Calculated properties

r²SCAN predicts that tetragonal TbRu2Ge2 [I4/mmm, #139] has an E_form of -0.7 eV/atom. GGA-PBEsol gives cubic Li2AuSn [F-43m, #216] an E_form of -0.6 eV/atom. r²SCAN predicts that rhombohedral CsPt3Pb4 [R-3m, #166] has an E_form of -0.3 eV/atom. r²SCAN gives trigonal GeHfO4 [P-3m1, #164] (ordered P3m1 structure with 38% unlike-atom pairs) an E_form of -2.5 eV/atom. PET-OMAD-S (machine-learned potential) predicts that tetragonal Ta3HfC4 [P4/mmm, #123] has an E_form of -0.8 eV/atom. r²SCAN+rVV10 predicts that tetragonal Li6WN4 [P42/nmc, #137] has an E_form of -0.9 eV/atom. r²SCAN+rVV10 gives orthorhombic PbS [Pnma, #62] an E_form of -0.7 eV/atom. Experimentally, PbS (Fm-3m) has a formation enthalpy of -100.4 kJ/mol, or -0.5203 eV/atom (298 K). r²SCAN gives monoclinic SrMgMnSb2 [C2, #5] an E_form of -0.8 eV/atom. r²SCAN predicts that tetragonal La2Cu2In [P4/mbm, #127] has an E_form of -0.4 eV/atom. LDA gives tetragonal InGa2PAs2 [I-4m2, #119] an E_form of -0.3 eV/atom. HSE06+D3 gives orthorhombic BeBr2 [Pmc21, #26] an E_form of -1.1 eV/atom. When BeBr2 (Ibam) is measured, the formation enthalpy is -88.4 kcal/mol, or -1.28 eV/atom (298 K). r²SCAN predicts that NdCu3Al2 [Cmmm] has an E_form of -0.4 eV/atom.